Formula	Space group	System	Functional	Mean lattice thermal conductivity at 300 K by the Boltzmann equation in r2SCAN, with one element's mass changed [W/(m K)]	Lattice thermal conductivity in its best direction at 300 K by the Boltzmann equation in r2SCAN, with one element's mass changed [W/(m K)]	Lattice thermal conductivity in its worst direction at 300 K by the Boltzmann equation in r2SCAN, with one element's mass changed [W/(m K)]	Ratio of the best direction's lattice thermal conductivity to the worst's at 300 K by the Boltzmann equation in r2SCAN, with one element's mass changed	Mean lattice thermal conductivity with one isotope of each element at 300 K by the Boltzmann equation in r2SCAN, with one element's mass changed [W/(m K)]	Mean width of the phonons, as a share of their frequency, at 300 K by the Boltzmann equation in r2SCAN, with one element's mass changed [%]
CaTa2O4	Pbcm	temperature: 300, mass of: Ta, mass: 92.9	Boltzmann equation in r²SCAN, with Ta's mass set to 92.9	27.39	37.19	11.58	3.21	27.99	0.52